crystal & symmetry & case & theory & result & lab value \\
\hline
RbTlSe2 & I-42d & - & r2SCAN+rVV10 & net moment 0.0 μB/atom & - \\
CeK$_{2}$Br$_{6}$ & C2/m, no. 12 & - & HSE & theoretical least direct gap 2.67 eV & - \\
TlMgCl3 & Pnma & - & r2SCAN+rVV10 & theoretical band gap 4.7 eV & - \\
P$_{5}$S & Pm, no. 6 & - & r²SCAN & volume 23 Å³/atom & - \\
PtSeS & P3m1, no. 156 & - & HSE & theoretical least direct gap 1.57 eV & - \\
zinc-blende CdS & F-43m & - & GGA-PBEsol & shear modulus (Hill average) 17.50 GPa; Young's modulus (Hill average) 47.94 GPa; elastic constant C11 74.32 GPa; elastic constant C12 55.06 GPa; elastic constant C44 26.08 GPa & CdS (P63mc): Young's modulus = 42 GPa; CdS (hexagonal, P63mc): shear modulus = 15 GPa (polycrystal, 293 K) \\
Hg2GeSe4 & Pmn21 & - & r2SCAN+rVV10 & density 6.89 g/cm³; cohesive energy 2.61 eV/atom & Hg2GeSe4 (tetragonal, low-temperature modification, I-4): density = 7.2 g/cm³ (calculated from X-ray cell) \\
Li2Pt3Al6 & P-3m1 & wavelength: 633, thickness: 10 & GGA-PBEsol & least plasma energy over polarisations 5.58 eV; width of the clear window above the lowest plasmon 0.00 eV; reflectance at 633 nm 84 %; plasmonic quality −ε1/ε2 at 633 nm 3.41; lightness L* 77; redness a* 29 & - \\